Computed values

[DFT-LDA] Sr2CuSi2O7 in P-421m (remark: other calculations of this phase find no net moment): magnetic moment = 1.00 μB/formula unit
[r2SCAN meta-GGA] FePdPt2 in P4/mmm: magnetic moment = 0.00 μB/formula unit
[r2SCAN meta-GGA] Sr3Ni4Zn4 in Immm: magnetic moment = 0.00 μB/formula unit
[r²SCANh] SnO2 (tin(IV) oxide) in P-31m: magnetic moment = 0.00 μB/formula unit